{"formula": "MgScNO", "sg": "Pmma", "xc": "DD-RSH-CAM", "theoretical minimum direct band gap [eV]": 3.979}
{"formula": "K2Zn(H2P2O7)2·2H2O", "sg": "P-1", "case": "Li on Zn's site", "xc": "r²SCAN with HSE06 band edges", "FWHM at 300 K of the luminescence from electron capture by a centre of charge 0 [eV]": 1.05}
{"formula": "zinc selenite", "sg": "Pnma, orthorhombic", "case": "O-site N (NO), site 8d at 0.19 0.08 0.37", "xc": "r²SCAN with HSE06 band edges", "number of singly occupied orbitals in the +3 charge state": 2, "number of singly occupied orbitals in the +1 charge state": 0.00, "number of singly occupied orbitals in the 0 charge state": 1, "number of singly occupied orbitals in the -1 charge state": 0.00}
{"formula": "calcium palladium gold germanide Ca₃Pd₂Au₂Ge₄", "sg": "Immm, orthorhombic", "xc": "r²SCAN", "L* value": 74, "CIE a*": -1, "b* (CIELAB color)": 5, "C*": 5}